half-Heusler NbIrGe by PBEsol+DMFT => calculated bandgap 0.65 eV
Ag2VO2(AsO4) (P-1) by GW (G₀W₀@r2SCAN) => calculated bandgap 3.16 eV